Computed values

compound & symmetry & functional & remark & result \\
\hline
Br5 Rb1 Sn2 & #140 & HSE06 & - & conventional cell volume 1117 Å³; number of formula units Z 4 \\
CsAg3Br4 & Pm-3m & PET-OMAD-S (machine-learned potential) & - & unit cell volume (8 atoms) 233.3 Å³ \\
C5 Si3 Ti2 & #156 & HSE06 & - & volume of the conventional unit cell (10 atoms) 113.4 Å³; volume per atom 11.34 Å³ \\
F6 Hg2 Ta1 & #163 & r2SCAN+rVV10 & - & unit cell volume 290.0 Å³; number of atoms in the cell 18 \\
Ga1 Si1 Ti1 & #63 & SevenNet-0 (machine-learned potential) & - & unit cell volume (Z = 4) 181.8 Å³ \\
Cu2 Mn2 Rb2 S1 Te3 & #5 & PBEsol & not the ground state & cell volume 521.6 Å³; number of formula units Z 2; volume per atom 26.08 Å³ \\
Al2 Cd1 Mn1 & #139 & r2SCAN & - & cell volume V 130.3 Å³; number of formula units Z 2 \\
Ge5 N8 Si1 & #6 & SevenNet-l3i5 (machine-learned potential) & - & cell volume (14 atoms) 172.6 Å³ \\
SrGeS2O8 & R-3m & MACE-MPA-0 (machine-learned potential) & - & cell volume (hexagonal axes, Z = 3) 472.9 Å³ \\
Hf1 Na2 Se3 & #148 & r2SCAN+rVV10 & - & unit cell volume (hexagonal axes) 843.8 Å³; number of formula units Z 6; volume per atom 23.44 Å³ \\
As1 Co1 Ti1 & #62 & r2SCAN & - & cell volume (12 atoms) 159.4 Å³; volume per atom 13.28 Å³ \\
Be3 P4 Sb2 & #4 & r2SCAN+rVV10 & - & cell volume V 345.1 Å³; number of formula units Z 2; volume per atom 19.17 Å³ \\
C18Br6 & Fdd2 & rVV10 & - & unit cell volume (192 atoms) 3676 Å³ \\
Ag15 Al16 In1 S24 Te8 & #1 & r2SCANh & - & volume of the unit cell (Z = 1) 1505 Å³ \\
Co3 Ir1 Ru1 & #107 & PBEsol & - & volume of the unit cell 117.8 Å³; number of atoms in the cell 10 \\
Tl & #229 & PET-OMat-S (machine-learned potential) & - & unit cell volume (2 atoms) 62.79 Å³ \\
Cd1 Mg1 O6 Ti2 & #146 & HSE06 & - & unit cell volume (hexagonal axes, 30 atoms) 327.6 Å³; volume per atom 10.92 Å³ \\
N2 Nb1 Ta1 & #44 & PBE & - & conventional cell volume 87.57 Å³; number of atoms in the cell 8; volume per atom 10.95 Å³ \\
SnH$_6$C$_2$OSF$_2$ & #2 & r2SCAN+rVV10 & - & unit cell volume 295.6 Å³; number of atoms in the cell 26; volume per atom 11.37 Å³ \\
La2YTi3O9 & P4/mmm & MACE-MPA-0 (machine-learned potential) & - & volume of the conventional unit cell 183.1 Å³; number of formula units Z 1 \\
Bi1 Nb1 Si1 & #129 & PET-MAD-S 1.6 (machine-learned potential) & - & conventional cell volume (Z = 2) 117.5 Å³ \\
cubic LaAlO$_3$ & - & PBE & - & cell volume 55.33 Å³; number of formula units Z 1; volume per atom 11.07 Å³ \\
Cd1 La3 Zn1 & #63 & HSE06 & - & volume of the conventional unit cell (Z = 4) 624.0 Å³; volume per atom 31.20 Å³ \\
cubic perovskite CaHfO$_3$ & - & rSCAN & - & cell volume V 68.03 Å³; number of atoms in the cell 5 \\